{"compound": "tetragonal AgGaSiS4", "space_group": "No. 82", "system": "Al_Si defect, growth conditions giving the lowest defect formation energy", "method": "r²SCAN with HSE06 band edges", "remark": "further charges may be stable", "formation energy with Fermi level at valence band top (charge +1) [eV]": 1.42, "formation energy with Fermi level at valence band top (charge 0) [eV]": 1.01, "formation energy with Fermi level at valence band top (charge -1) [eV]": 1.67}
{"compound": "orthorhombic SrO3", "space_group": "No. 41", "system": "Cl_O defect, 8b site (0.12, 0.14, 0.62), in equilibrium with the compound's decomposition products", "method": "r²SCAN with HSE06 band edges", "remark": "further charges may be stable", "formation energy with Fermi level at valence band top (charge 0) [eV]": 0.37, "formation energy with Fermi level at valence band top (charge -1) [eV]": 2.36}
{"compound": "olivine-type Ca2SiSe4", "system": "V_Ca defect, Wyckoff position 4c at (0.23, 0.25, 0.48), growth conditions giving the defect its lowest formation energy", "method": "r²SCAN+rVV10 with HSE06 band edges", "formation energy with Fermi level at valence band top (charge +2) [eV]": 1.17, "formation energy with Fermi level at valence band top (charge 0) [eV]": 2.35, "formation energy with Fermi level at valence band top (charge -1) [eV]": 2.73, "formation energy with Fermi level at valence band top (charge -2) [eV]": 4.22}
{"compound": "monoclinic ordered BeGeAs1.5P0.5", "space_group": "No. 5", "system": "P_As defect, Wyckoff position 4c at (0.25, 0.24, 0.22), growth conditions giving the defect its lowest formation energy", "method": "r²SCAN with HSE06 band edges", "formation energy with Fermi level at valence band top (charge 0) [eV]": 0.04}
{"compound": "CuGa2AsS2", "space_group": "I-4m2", "system": "N on S's site, in the growth that favours it most", "method": "r²SCAN with HSE06 band edges", "remark": "further charges may be stable", "formation energy with Fermi level at valence band top (charge 0) [eV]": 2.29, "formation energy with Fermi level at valence band top (charge -1) [eV]": 2.85}
{"compound": "8H-silicon carbide", "system": "C_i defect, growth conditions giving the lowest defect formation energy", "method": "r²SCAN with HSE06 band edges", "formation energy with Fermi level at valence band top (charge +2) [eV]": 3.64, "formation energy with Fermi level at valence band top (charge +1) [eV]": 4.71, "formation energy with Fermi level at valence band top (charge -1) [eV]": 9.09, "formation energy with Fermi level at valence band top (charge -2) [eV]": 12.17}
{"compound": "rhombohedral ordered LiTa0.125Nb0.875O3", "space_group": "No. 146", "system": "Ti_Ta defect, growth conditions giving the lowest defect formation energy", "method": "r²SCAN with HSE06 band edges", "remark": "further charges may be stable", "formation energy with Fermi level at valence band top (charge +1) [eV]": 0.60, "formation energy with Fermi level at valence band top (charge 0) [eV]": 1.97, "formation energy with Fermi level at valence band top (charge -1) [eV]": 3.04}
{"compound": "orthorhombic Cs2RbInP2", "space_group": "No. 72", "system": "In_Rb defect, growth conditions giving the lowest defect formation energy", "method": "r²SCAN+rVV10 with HSE06 band edges", "formation energy with Fermi level at valence band top (charge +2) [eV]": 0.10, "formation energy with Fermi level at valence band top (charge +1) [eV]": 0.46, "formation energy with Fermi level at valence band top (charge 0) [eV]": 0.90, "formation energy with Fermi level at valence band top (charge -1) [eV]": 2.56, "formation energy with Fermi level at valence band top (charge -2) [eV]": 4.96}
{"compound": "triclinic C12H10Dy2O16", "space_group": "No. 2", "system": "S_O defect, 2i site at (0.19, 0.44, 0.43), in equilibrium with the host's decomposition products", "method": "r²SCAN+rVV10 with HSE06 band edges", "formation energy with Fermi level at valence band top (charge +2) [eV]": -0.02, "formation energy with Fermi level at valence band top (charge 0) [eV]": 1.20, "formation energy with Fermi level at valence band top (charge -1) [eV]": 5.31}
{"compound": "tetragonal Ag₂MgSnS₄ (silver magnesium tin sulfide)", "space_group": "I4̄", "system": "thulium on the silver site, 2c site at fractional coordinates (0, 0.5, 0.25), growth optimized for forming this defect", "method": "r²SCAN with HSE06 band edges", "formation energy with Fermi level at valence band top (charge +2) [eV]": 0.04, "formation energy with Fermi level at valence band top (charge 0) [eV]": 3.01}
{"compound": "Y2ZnSe4", "space_group": "Fd-3m", "system": "V on Zn's site, in the growth that favours it most", "method": "r²SCAN+rVV10 with HSE06 band edges", "remark": "further charges may be stable", "formation energy with Fermi level at valence band top (charge +3) [eV]": 0.10, "formation energy with Fermi level at valence band top (charge +2) [eV]": -0.14, "formation energy with Fermi level at valence band top (charge +1) [eV]": -0.23}
{"compound": "wurtzite-derived beryllium silicon nitride", "system": "C_N defect, Wyckoff position 4a at (0.08, 0.62, 0.37), chemical potentials most favourable to the defect", "method": "r²SCAN with HSE06 band edges", "formation energy with Fermi level at valence band top (charge +1) [eV]": 1.71, "formation energy with Fermi level at valence band top (charge 0) [eV]": 2.53, "formation energy with Fermi level at valence band top (charge -1) [eV]": 4.77}
{"compound": "rhombohedral ordered Hg0.5Cd0.5Te0.5Se0.5", "space_group": "No. 160", "system": "F_Se defect, growth conditions giving the lowest defect formation energy", "method": "r²SCAN+rVV10 with HSE06 band edges", "formation energy with Fermi level at valence band top (charge +1) [eV]": 0.94, "formation energy with Fermi level at valence band top (charge -1) [eV]": 1.50}
{"compound": "trigonal GeAs4Te7", "space_group": "No. 164", "system": "V_Te defect, Wyckoff position 2d (1/3, 2/3, 0.65), most favorable growth conditions for the defect", "method": "r²SCAN+rVV10 with HSE06 band edges", "remark": "further charges may be stable", "formation energy with Fermi level at valence band top (charge +2) [eV]": 0.57, "formation energy with Fermi level at valence band top (charge 0) [eV]": 0.93}
{"compound": "MgS", "space_group": "F-43m", "system": "Al on Mg's site, in the growth that favours it most", "method": "r²SCAN with HSE06 band edges", "remark": "further charges may be stable", "formation energy with Fermi level at valence band top (charge +1) [eV]": -2.78, "formation energy with Fermi level at valence band top (charge -1) [eV]": 5.86}
{"compound": "Pr2O2Te", "space_group": "I4/mmm", "system": "Sm on Pr's site, in the growth that favours it most", "method": "r²SCAN with HSE06 band edges", "formation energy with Fermi level at valence band top (charge +1) [eV]": 0.07, "formation energy with Fermi level at valence band top (charge 0) [eV]": 0.10}
{"compound": "MgPdPt2O6", "space_group": "Cmmm", "system": "Pd vacancy, in equilibrium with the phases into which the crystal would decompose", "method": "r²SCAN with HSE06 band edges", "formation energy with Fermi level at valence band top (charge 0) [eV]": 3.40, "formation energy with Fermi level at valence band top (charge -1) [eV]": 3.71, "formation energy with Fermi level at valence band top (charge -2) [eV]": 4.45}
{"compound": "orthorhombic BiSbSe3", "space_group": "Pnma", "system": "Bi vacancy, in the growth that favours it most", "method": "r²SCAN+rVV10 with HSE06 band edges", "remark": "further charges may be stable", "formation energy with Fermi level at valence band top (charge +1) [eV]": 0.36, "formation energy with Fermi level at valence band top (charge 0) [eV]": 1.54, "formation energy with Fermi level at valence band top (charge -1) [eV]": 1.78, "formation energy with Fermi level at valence band top (charge -2) [eV]": 2.76, "formation energy with Fermi level at valence band top (charge -3) [eV]": 3.04}
{"compound": "monoclinic Rb3Ac2BiS6", "space_group": "No. 12", "system": "V_S defect, 8j position, fractional coordinates 0.23, 0.34, 0.71, at the defect's most favourable allowed chemical potentials", "method": "r²SCAN+rVV10 with HSE06 band edges", "formation energy with Fermi level at valence band top (charge +2) [eV]": -1.10, "formation energy with Fermi level at valence band top (charge +1) [eV]": 0.73, "formation energy with Fermi level at valence band top (charge 0) [eV]": 2.69, "formation energy with Fermi level at valence band top (charge -1) [eV]": 5.80}
{"compound": "monoclinic Cu2HgGeTe2Se2", "space_group": "No. 5", "system": "Al_Ge defect, growth conditions giving the lowest defect formation energy", "method": "r²SCAN+rVV10 with HSE06 band edges", "formation energy with Fermi level at valence band top (charge 0) [eV]": 0.75, "formation energy with Fermi level at valence band top (charge -1) [eV]": 0.81}
{"compound": "Ga2SiSe", "space_group": "I-42d", "system": "interstitial Si, in the growth that favours it most", "method": "r²SCAN with HSE06 band edges", "formation energy with Fermi level at valence band top (charge +3) [eV]": 2.38, "formation energy with Fermi level at valence band top (charge +2) [eV]": 1.93, "formation energy with Fermi level at valence band top (charge +1) [eV]": 2.44, "formation energy with Fermi level at valence band top (charge 0) [eV]": 3.16, "formation energy with Fermi level at valence band top (charge -1) [eV]": 4.35, "formation energy with Fermi level at valence band top (charge -2) [eV]": 5.62}
{"compound": "tetragonal Ag2MgSiTe4", "space_group": "No. 121", "system": "Eu_Ag defect, growth conditions giving the lowest defect formation energy", "method": "r²SCAN+rVV10 with HSE06 band edges", "remark": "further charges may be stable", "formation energy with Fermi level at valence band top (charge +2) [eV]": 1.49, "formation energy with Fermi level at valence band top (charge +1) [eV]": 1.16, "formation energy with Fermi level at valence band top (charge 0) [eV]": 2.44}
{"compound": "pyrite-type ruthenium disulfide", "space_group": "No. 205", "system": "V_S defect, growth conditions giving the lowest defect formation energy", "method": "r²SCAN with HSE06 band edges", "formation energy with Fermi level at valence band top (charge 0) [eV]": 2.57}
{"compound": "orthorhombic LaGaO3", "space_group": "Pnma", "system": "Si on Ga's site, in the growth that favours it most", "method": "r²SCAN with HSE06 band edges", "remark": "further charges may be stable", "formation energy with Fermi level at valence band top (charge +1) [eV]": -2.25, "formation energy with Fermi level at valence band top (charge 0) [eV]": 3.15}